Task: estimate the r2SCAN result for Pd3Au4In [Immm].
Answer: R at λ = 450 nm 55 %, R at λ = 550 nm 58 %, R at λ = 633 nm 59 % and R at λ = 650 nm 60 %

Task: estimate the r2SCAN result for Cu2Pt3La [P6/mmm].
Answer: R at λ = 450 nm 55 %, R at λ = 550 nm 61 %, R at λ = 633 nm 61 % and R at λ = 650 nm 61 %

Task: estimate the r2SCAN result for CeLa4N5 [I4].
Answer: R at λ = 450 nm 27 %, R at λ = 550 nm 26 %, R at λ = 633 nm 23 % and R at λ = 650 nm 22 %

Task: estimate the r2SCAN+rVV10 result for BiAg [P2_1/m].
Answer: R at λ = 450 nm 62 %, R at λ = 550 nm 67 %, R at λ = 633 nm 68 % and R at λ = 650 nm 69 %

Q: What does r2SCAN give for Al4Ac3Si6 [P-3m1]?
A: The R at λ = 450 nm is 45 %, the R at λ = 550 nm is 44 %, the R at λ = 633 nm is 42 % and the R at λ = 650 nm is 43 %.

Task: estimate the r2SCAN result for Ga2Rh3Sr [P6/mmm].
Answer: R at λ = 450 nm 52 %, R at λ = 550 nm 60 %, R at λ = 633 nm 58 % and R at λ = 650 nm 57 %

Q: What does r2SCAN give for OsPrPO [P4/nmm]?
A: The R at λ = 450 nm is 35 %, the R at λ = 550 nm is 43 %, the R at λ = 633 nm is 40 % and the R at λ = 650 nm is 40 %.

Task: estimate the r2SCAN result for Pd9Ta2Mg [I4/mmm].
Answer: R at λ = 450 nm 56 %, R at λ = 550 nm 60 %, R at λ = 633 nm 57 % and R at λ = 650 nm 57 %

Task: estimate the r2SCAN result for InRh2Si2 [I4/mmm].
Answer: R at λ = 450 nm 47 %, R at λ = 550 nm 41 %, R at λ = 633 nm 42 % and R at λ = 650 nm 42 %

Q: What does r2SCAN give for InRu2Sc [Fm-3m]?
A: The R at λ = 450 nm is 40 %, the R at λ = 550 nm is 43 %, the R at λ = 633 nm is 37 % and the R at λ = 650 nm is 34 %.

Task: estimate the r2SCAN result for SrMg5Ag2 [Immm].
Answer: R at λ = 450 nm 74 %, R at λ = 550 nm 76 %, R at λ = 633 nm 78 % and R at λ = 650 nm 78 %

Task: estimate the r2SCAN result for Ta3MoFe2 [P4/mmm].
Answer: R at λ = 450 nm 57 %, R at λ = 550 nm 61 %, R at λ = 633 nm 59 % and R at λ = 650 nm 60 %

Task: estimate the r2SCAN result for Zr2Mg3 [R-3m].
Answer: R at λ = 450 nm 65 %, R at λ = 550 nm 72 %, R at λ = 633 nm 74 % and R at λ = 650 nm 74 %

Q: What does r2SCAN+rVV10 give for Bi2InAgBa [I-4m2]?
A: The R at λ = 450 nm is 54 %, the R at λ = 550 nm is 53 %, the R at λ = 633 nm is 49 % and the R at λ = 650 nm is 48 %.

Task: estimate the r2SCAN result for SrTiPd2 [P4/mmm].
Answer: R at λ = 450 nm 38 %, R at λ = 550 nm 51 %, R at λ = 633 nm 64 % and R at λ = 650 nm 65 %

Task: estimate the r2SCAN+rVV10 result for In3Sb2 [P-3m1].
Answer: R at λ = 450 nm 68 %, R at λ = 550 nm 67 %, R at λ = 633 nm 67 % and R at λ = 650 nm 68 %

Q: What does r2SCAN give for WBiY2O8 [Cmmm]?
A: The R at λ = 450 nm is 14 %, the R at λ = 550 nm is 17 %, the R at λ = 633 nm is 15 % and the R at λ = 650 nm is 15 %.

Task: estimate the r2SCAN result for Tl4Ba [C2/m].
Answer: R at λ = 450 nm 66 %, R at λ = 550 nm 64 %, R at λ = 633 nm 65 % and R at λ = 650 nm 65 %

Task: estimate the r2SCAN result for Al6Pt4Ba [P-6m2].
Answer: R at λ = 450 nm 49 %, R at λ = 550 nm 54 %, R at λ = 633 nm 63 % and R at λ = 650 nm 64 %

Task: estimate the r2SCAN result for Ca2Cu2Sn3 [C2/m].
Answer: R at λ = 450 nm 56 %, R at λ = 550 nm 57 %, R at λ = 633 nm 61 % and R at λ = 650 nm 61 %

Task: estimate the r2SCAN+rVV10 result for Ag2Cs2Cl5 [P4/mmm].
Answer: R at λ = 450 nm 4 %, R at λ = 550 nm 5 %, R at λ = 633 nm 9 % and R at λ = 650 nm 9 %

Q: What does r2SCAN give for Al3CuRh2Hf3 [P-62m]?
A: The R at λ = 450 nm is 54 %, the R at λ = 550 nm is 55 %, the R at λ = 633 nm is 56 % and the R at λ = 650 nm is 58 %.

Q: What does r2SCAN give for Pd2CaAs2 [P4/nmm]?
A: The R at λ = 450 nm is 28 %, the R at λ = 550 nm is 58 %, the R at λ = 633 nm is 66 % and the R at λ = 650 nm is 67 %.

Task: estimate the r2SCAN result for PtNi3La2P4 [P-4m2].
Answer: R at λ = 450 nm 44 %, R at λ = 550 nm 45 %, R at λ = 633 nm 50 % and R at λ = 650 nm 50 %